First-principles data

With MACE-MPA-0 (machine-learned potential), we obtain for Zn7S5SeTe in R3m a unit cell volume (hexagonal axes, 42 atoms) of 755.3 Å³.

With r2SCAN+rVV10, we obtain for SrPd3O4 in Pm-3n a unit cell volume of 197.4 Å³ and a number of atoms in the cell of 16.

Calculations on Mg3HgSe2Te2 in R3m with PBEsol yield a unit-cell volume (hexagonal axes, 24 atoms) of 718.9 Å³.

With r2SCAN+D3, we obtain for MnAl2O4 spinel in Fd-3m (remark: D3 may have made this false) a unit cell volume of 545.4 Å³, a number of atoms in the cell of 56 and a volume per atom of 9.740 Å³.

With r2SCAN, we obtain for Y2CoRhC in P4/mmm a unit cell volume of 87.05 Å³, a number of atoms in the cell of 5 and a volume per atom of 17.41 Å³.

Calculations on Pd2Ni2AuIn5 in Pm with PET-MAD-S 1.6 (machine-learned potential) yield a volume of the conventional unit cell (10 atoms) of 185.7 Å³.

With r2SCAN, we obtain for HgPd3O6 in Cmmm a unit cell volume of 233.6 Å³ and a number of formula units Z of 2.

With r2SCAN, we obtain for KBF4 in I-42m a conventional cell volume of 184.0 Å³ and a number of formula units Z of 2.

Calculations on In3Al3NSb5 in P3m1 with LDA yield a volume of the conventional unit cell (12 atoms) of 336.1 Å³.

With r2SCAN, we obtain for leningradite PbCu3V2O8Cl2 a unit cell volume of 923.5 Å³, a number of formula units Z of 4 and a volume per atom of 14.43 Å³.

With PBEsol, we obtain for Ti2NbMoN4 in Cmmm a unit cell volume of 156.2 Å³ and a number of atoms in the cell of 16.

Calculations on RbTiO(PO4) in Pna21 with PBE yield a cell volume of 924.2 Å³ and a number of formula units Z of 8.

With PBE, we obtain for AlIn3P2As2 in Pm a volume of the conventional unit cell (8 atoms) of 209.5 Å³ and a volume per atom of 26.19 Å³.

With LDA, we obtain for K2MgZnF6 in Fm-3m a volume of the unit cell (40 atoms) of 498.4 Å³.

Calculations on MgGeSe3 in R-3 with rMS-RPBEl yield a volume of the conventional unit cell (hexagonal axes, 30 atoms) of 692.2 Å³.

Calculations on Hf4ZrS9Se in P3m1 with HSE06+D3 yield a volume of the conventional unit cell (15 atoms) of 347.1 Å³.

Calculations on ZrAgIn in F-43m with r2SCAN yield a unit cell volume of 271.0 Å³ and a number of atoms in the cell of 12.

Calculations on O3-NaTiO2 with HSE06 yield a cell volume (hexagonal axes) of 131.4 Å³ and a number of atoms in the cell of 12.

Calculations on Rh2ZnPdBi8 in I4/mmm with r2SCAN+SOC yield a unit-cell volume of 630.3 Å³, a number of atoms in the cell of 24 and a volume per atom of 26.26 Å³.

With PET-OMat-S (machine-learned potential), we obtain for LaYFe2CGe2 in Cm a volume of the unit cell (Z = 2) of 242.0 Å³ and a volume per atom of 17.28 Å³.

Calculations on Y2LuAu5 in Amm2 with optB88-vdW (remark: doubtful) yield a volume of the conventional unit cell of 350.4 Å³ and a number of atoms in the cell of 16.

With MACE-MPA-0 (machine-learned potential), we obtain for SrPd2Ge2 in I4/mmm a cell volume V (10 atoms) of 203.7 Å³.

Calculations on FeTeS in Pmn21 with MACE-MPA-0 (machine-learned potential) (remark: doubtful: it relaxed to a cell whose proportions differ from the given one's by over 8%) yield a cell volume (6 atoms) of 103.1 Å³.

Calculations on TaGe in F-43m with mBEEF yield a conventional cell volume (8 atoms) of 190.7 Å³ and a volume per atom of 23.83 Å³.